We ran r2SCAN on Mg3Ir [P63cm] and found that its modulus of rigidity (G) is 34.9 GPa, its Young's modulus E is 91.6 GPa, its Poisson's ratio ν is 0.31, its crystallographic density Dx is 6.02 g/cm³, its bulk modulus under hydrostatic loading is 81.3 GPa and its elastic anisotropy index Aᵁ is 0.23. When C1 N5 O2 Rb1 [Cc] is calculated with r2SCAN, the modulus of rigidity (G) is 7.6 GPa, the Young's modulus E is 19.6 GPa, the Poisson's ratio ν is 0.29, the crystallographic density Dx is 2.43 g/cm³, the bulk modulus under hydrostatic loading is 14.8 GPa and the elastic anisotropy index Aᵁ is 1.5. When La2ZnO4 [Pnma] is calculated with r2SCAN, the modulus of rigidity (G) is 39 GPa and the Young's modulus E is 103 GPa. When Al2 Cu2 Pt2 Sc1 Ti1 [P4̄m2] is calculated with r2SCAN, the modulus of rigidity (G) is 46.9 GPa, the Young's modulus E is 128 GPa, the Poisson's ratio ν is 0.37, the crystallographic density Dx is 9.29 g/cm³, the bulk modulus under hydrostatic loading is 159 GPa and the elastic anisotropy index Aᵁ is 1.9. When Al2 Ba2 Bi3 [C2/m] is calculated with r2SCAN+rVV10, the modulus of rigidity (G) is 14.2 GPa, the Young's modulus E is 36.9 GPa, the Poisson's ratio ν is 0.30, the crystallographic density Dx is 6.49 g/cm³, the bulk modulus under hydrostatic loading is 30.8 GPa and the elastic anisotropy index Aᵁ is 1.1. When Cr3 Hf2 Mo1 [R3̄m] is calculated with r2SCAN, the modulus of rigidity (G) is 60.0 GPa, the Young's modulus E is 152 GPa, the Poisson's ratio ν is 0.27, the crystallographic density Dx is 10.6 g/cm³, the bulk modulus under hydrostatic loading is 107 GPa and the elastic anisotropy index Aᵁ is 0.06. We ran r2SCAN+U on B2 Ge1 Ni5 O10 [Pnma] and found that its modulus of rigidity (G) is 88 GPa and its Young's modulus E is 230 GPa. We ran r2SCAN on Ba1 P2 Rh1 Ti1 [I4̄m2] and found that its modulus of rigidity (G) is 35.4 GPa, its Young's modulus E is 92.6 GPa, its Poisson's ratio ν is 0.31, its crystallographic density Dx is 5.58 g/cm³, its bulk modulus under hydrostatic loading is 79.1 GPa and its elastic anisotropy index Aᵁ is 0.09.